crystal  space group  theory  result
Pd7Si4Y3  C2/m, No. 12  r²SCAN  C44 71.8 GPa; C55 56.0 GPa; C66 70.0 GPa; C15 -9.3 GPa; C25 1.3 GPa; C35 11.1 GPa
ordered LaHf0.5Zr0.5P2  P2/m, No. 10  r²SCAN  C46 29.7 GPa
UCl3·6H2O  P2/c, No. 13  r²SCAN+rVV10  C46 0.6 GPa
ordered AgInSe1.5S0.5  C2, No. 5  r²SCAN+rVV10 and r²SCAN  C44 19.7 GPa; C55 10.9 GPa; C66 21.2 GPa; C15 -9.4 GPa; C25 -1.1 GPa; C35 0.9 GPa
alpha-MoNiO4  -  r²SCAN+U  C46 5.0 GPa
Co2Hf3In3  P-62m, No. 189  r²SCAN  C11 209 GPa; C12 81.7 GPa; C13 84.1 GPa; C33 188 GPa; C44 85.2 GPa
AgAu3Zr4  P4mm, No. 99  r²SCAN  C11 220 GPa; C12 67.9 GPa; C13 106 GPa; C33 193 GPa; C44 75.4 GPa; C66 37.4 GPa
Ti2CuB2  Cmmm  r²SCAN  C11 456 GPa; C12 77.2 GPa; C13 112 GPa; C22 323 GPa; C23 140 GPa; C33 336 GPa
BiIn3Sn  P2_1/m, No. 11  r²SCAN+rVV10  C44 15.6 GPa; C55 43.3 GPa; C66 16.2 GPa; C15 10.7 GPa; C25 -22.3 GPa; C35 13.3 GPa
LaRhAuGe2  P4/nmm  r²SCAN  C11 187 GPa; C12 67.2 GPa; C13 100 GPa; C33 189 GPa; C44 51.2 GPa; C66 18.1 GPa
AgGaIn2  Amm2, No. 38  r²SCAN  C44 11.5 GPa; C55 17.7 GPa; C66 20.8 GPa
AgPd2Te2  C2/m  r²SCAN  C11 106 GPa; C12 89.8 GPa; C13 47.5 GPa; C22 105 GPa; C23 48.5 GPa; C33 36.9 GPa
ISbTe  C2/m, No. 12  r²SCAN+rVV10  C44 6.5 GPa; C55 9.2 GPa; C66 10.2 GPa; C15 1.4 GPa; C25 2.4 GPa; C35 2.0 GPa
S2SnTe3Y6  C2/m, No. 12  r²SCAN+rVV10  C11 126 GPa; C12 37.1 GPa; C13 53.2 GPa; C22 127 GPa; C23 51.9 GPa; C33 114 GPa
YNi6Zn6  Immm  r²SCAN  C11 230 GPa; C12 91.1 GPa; C13 95.2 GPa; C22 273 GPa; C23 72.5 GPa; C33 254 GPa
AlCuGeS4  I-4, No. 82  r²SCAN  C11 79.3 GPa; C12 36.1 GPa; C13 40.5 GPa; C33 85.0 GPa; C44 44.7 GPa; C66 47.2 GPa
LaYCu2Ga2  P-3m1  r²SCAN  C11 153 GPa; C12 54.3 GPa; C13 55.3 GPa; C33 99.4 GPa; C44 33.5 GPa; C14 5.3 GPa
BiLa3Ru  P6_3/mmc, No. 194  r²SCAN+rVV10  C11 64.5 GPa; C12 31.9 GPa; C13 26.7 GPa; C33 105 GPa; C44 19.7 GPa
AlBa4Si3  Pmm2, No. 25  r²SCAN  C44 18.7 GPa; C55 10.6 GPa; C66 36.7 GPa
bridgmanite (MgO3Si)  -  r²SCAN  C11 545 GPa; C12 150 GPa; C13 126 GPa; C22 463 GPa; C23 137 GPa; C33 484 GPa
BaLa2O14Te5  C2/c, No. 15  r²SCAN  C44 36.9 GPa; C55 26.2 GPa; C66 26.1 GPa; C15 -12.5 GPa; C25 4.5 GPa; C35 -5.8 GPa
Ag2SnTeS2  Cmc21  r²SCAN+rVV10 and r²SCAN  C11 66.6 GPa; C12 40.4 GPa; C13 42.7 GPa; C22 64.1 GPa; C23 43.3 GPa; C33 83.0 GPa
Nb4Ta5  Fmmm, No. 69  r²SCAN  C44 45.7 GPa; C55 60.3 GPa; C66 49.4 GPa
Mn2Pu  R-3m, No. 166  r²SCAN  C11 138 GPa; C12 25.5 GPa; C13 23.8 GPa; C33 126 GPa; C44 42.9 GPa; C14 8.0 GPa
Cu11O24Y6  P-1, No. 2  r²SCAN  C24 12.0 GPa; C25 -1.5 GPa; C26 -3.8 GPa; C34 -18.2 GPa; C35 35.0 GPa; C36 5.6 GPa
C10H16Ag2Br4N4  P2_1/c, No. 14  r²SCAN+rVV10  C11 25.3 GPa; C12 12.5 GPa; C13 11.8 GPa; C22 21.9 GPa; C23 15.0 GPa; C33 21.7 GPa
AgGa3Zr2  Cm, No. 8  r²SCAN  C11 219 GPa; C12 94.2 GPa; C13 49.7 GPa; C22 177 GPa; C23 118 GPa; C33 179 GPa
Y7Pt3  P63mc  r²SCAN  C11 101 GPa; C12 54.0 GPa; C13 46.7 GPa; C33 79.0 GPa; C44 14.9 GPa
NaSn2  C2/m  r²SCAN  C11 65.5 GPa; C12 7.1 GPa; C13 19.5 GPa; C22 75.4 GPa; C23 13.4 GPa; C33 47.3 GPa
Al2Ca2LaNi4  C2/m, No. 12  r²SCAN  C46 6.9 GPa
AlBa3P3  Pnma, No. 62  r²SCAN+rVV10  C44 26.7 GPa; C55 23.3 GPa; C66 18.4 GPa
CuHoSi  P6_3/mmc, No. 194  r²SCAN  C11 227 GPa; C12 59.5 GPa; C13 72.5 GPa; C33 116 GPa; C44 65.9 GPa